{"formula": "Cs3Al2H3F6", "sg": "R-3c, no. 167", "xc": "r2SCAN+rVV10", "cell volume (hexagonal axes) [Å³]": 1391, "number of atoms in the cell": 84, "volume per atom [Å³]": 16.56}
{"formula": "CsVS2", "sg": "C2/c, no. 15", "xc": "DFT-r2SCAN", "remark": "doubtful", "volume of the conventional unit cell [Å³]": 486.4, "number of atoms in the cell": 16}
{"formula": "WRu2Si", "sg": "P4/mmm, no. 123", "xc": "DFT-PBEsol", "cell volume V (Z = 1) [Å³]": 53.32}
{"formula": "ScLuY2O6", "sg": "I-42m, no. 121", "xc": "SevenNet-l3i5+D3(BJ) (machine-learned potential)", "volume of the conventional unit cell [Å³]": 281.8, "number of formula units Z": 2, "volume per atom [Å³]": 14.09}
{"formula": "Mn3FeGe4", "sg": "R3, no. 146", "xc": "DFT-r2SCAN", "volume of the unit cell (hexagonal axes) [Å³]": 326.6, "number of formula units Z": 3}
{"formula": "Nb2PtPd3", "sg": "Pmm2, no. 25", "xc": "optB88-vdW", "unit cell volume [Å³]": 95.43, "number of formula units Z": 1}
{"formula": "Mg2IrB6", "sg": "Pbam", "xc": "DFT-r2SCAN", "conventional cell volume [Å³]": 337.3, "number of formula units Z": 4, "volume per atom [Å³]": 9.370}
{"formula": "SrPb2Se3", "sg": "Immm", "xc": "PET-OMAD-S (machine-learned potential)", "unit cell volume [Å³]": 348.4, "number of formula units Z": 2}
{"formula": "ditantalum silicide (Ta2Si)", "sg": "I4/mcm, no. 140", "xc": "rMS-RPBEl", "volume of the unit cell [Å³]": 191.8, "number of formula units Z": 4}
{"formula": "K3InP2", "sg": "Ibam, no. 72", "xc": "DFT-PBEsol", "unit cell volume [Å³]": 740.6, "number of formula units Z": 4}
{"formula": "W2Mo2S5Se3", "sg": "Cm, no. 8", "xc": "PBE+D3(BJ)", "unit-cell volume [Å³]": 439.9, "number of formula units Z": 2}
{"formula": "K2CuGa3Se6", "sg": "C2/c", "xc": "B3LYP", "volume of the unit cell (Z = 8) [Å³]": 2695}
{"formula": "RuZr2N3", "sg": "P-3m1, no. 164", "xc": "DFT-PBE", "conventional cell volume [Å³]": 67.22, "number of formula units Z": 1, "volume per atom [Å³]": 11.20}
{"formula": "Y3Ga2Al2N7", "sg": "R3m, no. 160", "xc": "DFT-r2SCAN", "conventional cell volume (hexagonal axes, Z = 3) [Å³]": 474.5}
{"formula": "K2PtTeSe", "sg": "Imm2, no. 44", "xc": "r2SCAN+rVV10", "conventional cell volume [Å³]": 291.0, "number of formula units Z": 2}
{"formula": "Pb5Ge3O11", "sg": "P3", "xc": "r2SCAN+D3", "conventional cell volume (57 atoms) [Å³]": 961.0}